formula & space group & system & theory & result \\
\hline
SnNbO$_{3}$F & P2$_{1}$/c & gap: HSE06, wavelength: 589, thickness: 500 & an independent-particle absorption spectrum (r2SCAN, shifted to HSE06's gap) & calculated optical absorption edge minus bandgap 0.19 eV; index of refraction at 589 nm 2.33; birefringence (λ = 589 nm) 0.176 \\
SrCu$_{2}$O$_{3}$ & Cmmm & - & r2SCAN+U & calculated optical absorption edge minus bandgap 0.44 eV; birefringence (λ = 589 nm) 4.021; index of refraction at 589 nm 4.11 \\